formula & space group & case & method & remark & result \\
\hline
Sc2RhPd & Fm-3m & - & r2SCAN meta-GGA & - & phonon-limited resistivity at 300 K 7.4 μΩ cm \\
Ti₂WAl₃ & R-3m, No. 166 & - & HSE06 hybrid DFT & - & lowest optical phonon at the zone centre (negative if imaginary) 96.29 cm⁻¹ \\
Al₂CO & R-3m, No. 166 & - & r2SCAN+rVV10 & - & calculated smallest direct gap 1.179 eV \\
CrTi₅N₆ & C2/m, No. 12 & - & r2SCAN meta-GGA & - & shear modulus 198 GPa; Young's modulus 484 GPa; Poisson ratio 0.22; density 5.53 g/cm³; hydrostatic bulk modulus 290 GPa; universal anisotropy index 0.15 \\
CaFeP & P4/nmm, No. 129 & - & r2SCAN+rVV10 & - & sunlight absorbed by an opaque piece 59 %; daylight through a 10 nm film 31 %; width of hyperbolic range 0.00 eV; mean interband ε2 from 800 to 2500 nm 10 \\
Zr₂CO₂ & P2₁/m, No. 11 & - & r2SCAN+rVV10 & - & volume 12.2 Å³/atom \\
Cu₂AsS₃ & Cc, No. 9 & - & r2SCAN meta-GGA & - & bulk modulus 57 GPa \\
La₂CCl₂ & P-3m1, No. 164 & - & rVV10 & - & calculated band gap 0.44 eV \\
GaAs/In0.375Ga0.625As on In0.375Ga0.625As(001) & - & - & HSE06 with spin–orbit coupling & - & electron barrier from the first layer into the second -0.241 eV; hole barrier from the first layer into the second 0.103 eV; calculated first layer's gap 0.880 eV; calculated second layer's gap 0.743 eV \\
Cu₂As & Fm-3m, No. 225 & - & MACE-MPA-0 (machine-learned potential) & without LO-TO splitting & highest zone-center phonon frequency 173 cm-1 \\
4H-SiC & - & Ti substituting for Si neighboring Mg substituting for Si & HSE06 hybrid DFT & - & transition level above valence band (+1/0) 0.17 eV; transition level below conduction band (+1/0) 2.97 eV; transition level above valence band (0/-1) 0.63 eV; transition level below conduction band (0/-1) 2.51 eV; transition level above valence band (-1/-2) 1.10 eV; transition level below conduction band (-1/-2) 2.04 eV \\
LaAsP & P2₁/c, No. 14 & - & r2SCAN meta-GGA & - & electrons per atom (filled shells, La 5d) 2.0; electrons per atom (filled shells, La 4f) 0.2; band centre from the valence band top (filled shells, La 4f) -1.69 eV; electrons per atom (filled shells, As 4s) 1.6; band centre from the valence band top (filled shells, As 4s) -10.69 eV; electrons per atom (filled shells, As 4p) 3.4 \\